formula	space group	functional	result
orthorhombic PTaO4	#65	MACE-MPA-0 (machine-learned potential)	unit cell volume 123.5 Å³; number of formula units Z 2
Ti5C4O	R-3m	HSE06	unit cell volume (hexagonal axes) 298.4 Å³; number of formula units Z 3; volume per atom 9.947 Å³
trigonal VGeSi	#153	r2SCAN	unit cell volume (9 atoms) 121.0 Å³; volume per atom 13.45 Å³
rhombohedral Sc2O3	#167	PET-OMat-S (machine-learned potential)	unit cell volume (hexagonal axes) 358.6 Å³; number of formula units Z 6
cubic ErMnCo4	#216	PBEsol	unit cell volume 313.2 Å³; number of atoms in the cell 24; volume per atom 13.05 Å³
tetragonal Mn2Rh	#139	r2SCAN	unit cell volume 85.20 Å³; number of atoms in the cell 6
trigonal Y5I	#164	r2SCAN	unit cell volume 198.7 Å³; number of formula units Z 1; volume per atom 33.12 Å³
tetragonal Sr4ZnCdGe4O2S12	#81	HSE06	unit cell volume 572.0 Å³; number of atoms in the cell 24
TlGeI3	R-3	PBEsol	unit cell volume (hexagonal axes, 30 atoms) 1185 Å³; volume per atom 39.52 Å³
hexagonal TiMoInC	#186	r2SCAN	unit cell volume 117.1 Å³; number of formula units Z 2
tetragonal Y4Ag	#139	r2SCAN	unit cell volume (10 atoms) 298.1 Å³; volume per atom 29.81 Å³
Fe2ScS4	C2/m	PBE	unit cell volume 303.4 Å³; number of formula units Z 2; volume per atom 21.67 Å³
LiReO4	F-43m	r2SCAN	unit cell volume (24 atoms) 601.2 Å³; volume per atom 25.05 Å³
orthorhombic Li2BaSi	#59	PBE	unit cell volume (Z = 2) 199.2 Å³; volume per atom 24.90 Å³
monoclinic Ti2ZnSn	#12	PET-OMat-S (machine-learned potential)	unit cell volume 138.7 Å³; number of atoms in the cell 8; volume per atom 17.34 Å³
orthorhombic Bi3GaO6	#36	HSE06	unit cell volume 631.2 Å³; number of atoms in the cell 40
tetragonal Cd2SnS4	#82	HSE06+D3	unit cell volume 340.9 Å³; number of atoms in the cell 14; volume per atom 24.35 Å³
Na3In2CoO6	C2/m	PBEsol	unit cell volume 274.7 Å³; number of formula units Z 2
orthorhombic RbKO	#62	r2SCAN	unit cell volume 255.1 Å³; number of formula units Z 4
cubic PaAs	#225	PBE	unit cell volume 194.0 Å³; number of formula units Z 4
PdCu2	I4/mmm	r2SCAN	unit cell volume 75.75 Å³; number of formula units Z 2
tetragonal TaSiC2	#115	PET-OMAD-S (machine-learned potential)	unit cell volume 48.73 Å³; number of formula units Z 1; volume per atom 12.18 Å³
tetragonal YIrSi3	#107	PBEsol	unit cell volume 168.1 Å³; number of formula units Z 2
orthorhombic ordered Sn0.5Ge0.5O2	#65	PET-MAD-S 1.6 (machine-learned potential)	unit cell volume (12 atoms) 128.2 Å³